Simulation summary

PdMnLiGe in F-43m, No. 216, transition: Curie | PBE force theorem, mean field | mean-field TC from force-theorem exchange parameters 941 K